With DFT (r2SCAN), we obtain for Co1 Ti1 Zr1 in Imma, orthorhombic an energy above the ground-state hull of 62 meV/atom, a crystal binding energy relative to isolated atoms of 5.24 eV/atom, a D(E_F) of 0.71 per eV per atom, an unrenormalized Sommerfeld coefficient γ_0 of 5.01 mJ/(mol K²) and a density of 6.80 g cm⁻³.
Calculations on Ba3 O6 Pb1 Rh1 in R-3c, rhombohedral with DFT (r2SCAN) yield an energy above the ground-state hull of 3 meV/atom, a crystal binding energy relative to isolated atoms of 4.99 eV/atom, a D(E_F) of 0.32 per eV per atom, an unrenormalized Sommerfeld coefficient γ_0 of 8.2 mJ/(mol K²), a density of 7.44 g cm⁻³ and a ΔE_f with SOC of -2.114 eV/atom.
Calculations on Ca1 La2 Ni6 in P6/mmm, hexagonal with DFT (r2SCAN) yield an energy above the ground-state hull of 45 meV/atom, a crystal binding energy relative to isolated atoms of 4.40 eV/atom, a D(E_F) of 0.37 per eV per atom, an unrenormalized Sommerfeld coefficient γ_0 of 7.74 mJ/(mol K²) and a density of 6.63 g cm⁻³.
Calculations on C1 Co2 Ga2 Ni4 in P4/mmm, tetragonal with DFT (r2SCAN) yield an energy above the ground-state hull of 76 meV/atom, a crystal binding energy relative to isolated atoms of 4.74 eV/atom, a D(E_F) of 0.23 per eV per atom, an unrenormalized Sommerfeld coefficient γ_0 of 4.86 mJ/(mol K²) and a density of 8.77 g cm⁻³.
With DFT (r2SCAN), we obtain for Pd2 Pt2 Rh1 in R-3m, rhombohedral an energy above the ground-state hull of 29 meV/atom, a crystal binding energy relative to isolated atoms of 5.01 eV/atom, a D(E_F) of 1.42 per eV per atom, an unrenormalized Sommerfeld coefficient γ_0 of 16.80 mJ/(mol K²), a density of 15.68 g cm⁻³ and a ΔE_f with SOC of -0.008 eV/atom.
With DFT (r2SCAN), we obtain for O11 Se2 V2 in C2/c, monoclinic a vibrational entropy S_vib at T = 50 K of 20 J/(mol K), a vibrational entropy S_vib at T = 100 K of 70 J/(mol K), a vibrational entropy S_vib at T = 200 K of 180 J/(mol K), a vibrational entropy S_vib at T = 298 K of 274 J/(mol K), a vibrational entropy S_vib at T = 600 K of 486 J/(mol K) and a vibrational entropy S_vib at T = 1000 K of 664 J/(mol K).
With PBEsol+DMFT at 600 K with a fixed double counting, we obtain for La3NiSn2 in Pnma a magnetic-ion PDOS normalized to the total DOS at the poorer DMFT gap edge (0 when the gap is absent or determined by a wide band) of 0.00 % and an electronic heat capacity coefficient by DMFT of 18.36 mJ/(mol K²).
With DFT (PBEsol), we obtain for GeO₂ (germanium dioxide) in Ama2, orthorhombic a lowest optical-branch frequency at the BZ center (negative for an imaginary mode) of 31.15 cm⁻¹, a thermodynamic Grüneisen parameter γ_th at 300 K of 0.198, an isobaric heat capacity at 300 K of 53.52 J/(mol K) and a standard entropy at 298.15 K of 61.74 J/(mol K). Experimentally, GeO2 (amorphous) has a Grüneisen parameter of 0.2 (293 K). Experimentally, GeO2 (phase not stated) has a heat capacity of 52.1 J/(mol K) (298 K). Experimentally, GeO2 (tetragonal, P42/mnm) has a standard entropy of 9.5 cal/(mol K) (298 K).
With DFT (PBEsol), we obtain for Ni1 P1 Rh1 in F-43m, cubic a lowest optical-branch frequency at the BZ center (negative for an imaginary mode) of 244.4 cm⁻¹, an average linear thermal expansion coefficient at 300 K of 8.288 ppm/K, a thermodynamic Grüneisen parameter γ_th at 300 K of 1.958, an isobaric heat capacity at 300 K of 68.31 J/(mol K) and a standard entropy at 298.15 K of 77.88 J/(mol K).
Calculations on Mo3 Ru1 in Pm-3n, cubic with DFT (r2SCAN) yield an energy above the ground-state hull of 72 meV/atom, a crystal binding energy relative to isolated atoms of 5.74 eV/atom, a D(E_F) of 1.00 per eV per atom, an unrenormalized Sommerfeld coefficient γ_0 of 9.48 mJ/(mol K²) and a density of 10.6 g cm⁻³.
With DFT (r2SCAN), we obtain for Au1 Pd1 Sn4 in P2₁/c, monoclinic an energy above the ground-state hull of 66 meV/atom, a crystal binding energy relative to isolated atoms of 3.58 eV/atom, a D(E_F) of 0.40 per eV per atom, an unrenormalized Sommerfeld coefficient γ_0 of 5.64 mJ/(mol K²), a density of 9.09 g cm⁻³ and a ΔE_f with SOC of -0.157 eV/atom.
Calculations on BaAg2O2 in I41/amd with r²SCAN, harmonic yield a r2SCAN ratio of the top to the bottom of the first phonon gap (1 if gapless) of 1.57, a r2SCAN ZPE of 36.2 meV/atom and a phonon entropy at 298 K calculated with r2SCAN of 184.0 J/(mol K).